Within r²SCAN with HSE06 band edges, Y-site Mg (Mg(Y)) in yttrium thiophosphate [I41/acd] (8a site, fractional coordinates 0, 0.25, 0.38, growth limit where the defect forms most readily) is found to have a midgap formation energy of 0.65 eV.